Simulation summary

Compound	Space group	Functional	Remark	Result
TaMnRh2	P4/mmm	HSE06	doubtful: it relaxed to a cell whose proportions differ from the given one's by over 8%; another spin order may be lower	total spin moment 4.02 μB/formula unit
CaPt(CN)4	P4/mmm	r2SCAN	-	magnetic moment 0.00 μB/formula unit
Co4SiGe	Pmn21	HSE06	doubtful: the cells may be in different spin or electronic states, so their differences needn't come from the stated change	magnetic moment per formula unit 3.86 μB
Li2NpSnBr8	P-1	r2SCAN+rVV10	-	magnetic moment per formula unit 3.0 μB
V6IrAu	Pm-3	r2SCAN	-	magnetic moment 0.00 μB per formula unit
RuFeIr3	C2/m	r2SCAN	other calculations of this phase find no net moment	total magnetic moment per formula unit 2.85 μB
KUTaO6	P4/nmm	r2SCAN	-	total magnetic moment 0.00 μB per formula unit
silver hexachlororhenate(IV)	Fm-3m	PBEsol	other calculations of this phase find no net moment	net magnetic moment per formula unit 3.00 μB
LiMg2AlTeSe3	P-3m1	r2SCAN+rVV10	-	net magnetic moment per formula unit 0.00 μB
Np3S5	Pnma	r2SCAN	-	net magnetic moment 11.00 μB per formula unit
CaAg7BeIn23As16Se16	P1	HSEsol	-	net magnetic moment 0.00 μB per formula unit
Li2Ca4O5	P-3m1	r2SCAN	-	total spin moment 0.00 μB/formula unit